DFT results

Mo2WB6 (R-3m, rhombohedral) / vdW-DF3-opt1 / volume of the unit cell (hexagonal axes) 236.0 Å³ / number of formula units Z 3 / volume per atom 8.741 Å³
Ca2Rh3Bi5 (Ibam) / r²SCAN+rVV10 / conventional cell volume (Z = 4) 990.0 Å³
Ba2Rh2In (C2/c) / r²SCAN+rVV10 / cell volume V (Z = 4) 527.0 Å³
TiSnSi (C2/c, monoclinic) / r2SCAN meta-GGA / cell volume V (12 atoms) 212.9 Å³ / volume per atom 17.74 Å³
GaRuO3 (C2/m) / r2SCAN meta-GGA / unit cell volume 220.0 Å³ / number of formula units Z 4
Y3NiSn7 (Amm2, orthorhombic) / r2SCAN meta-GGA / unit cell volume 539.0 Å³ / number of formula units Z 2
CaCuSi2 (P6_3/mmc, hexagonal) / GGA-PBEsol / conventional cell volume (8 atoms) 143.1 Å³ / volume per atom 17.88 Å³
lithium cyanide (P6_3mc, hexagonal) / HSE06 hybrid DFT / unit cell volume 86.40 Å³ / number of atoms in the cell 6 / volume per atom 14.40 Å³
Y3Pd20Si6 (Fm-3m, cubic) / r2SCAN meta-GGA / unit cell volume (Z = 4) 1824 Å³ / volume per atom 15.72 Å³
RbFeZnAs2 (I-4m2, tetragonal) / r²SCAN+rVV10 / unit cell volume 232.2 Å³ / number of atoms in the cell 10
HfFeIr2Co2Ga2 (P-4m2, tetragonal) / GGA-PBEsol / cell volume (8 atoms) 106.9 Å³ / volume per atom 13.36 Å³
LiCoSi2O6 (R3, rhombohedral) / HSE06 hybrid DFT / unit cell volume (hexagonal axes) 235.1 Å³ / number of formula units Z 3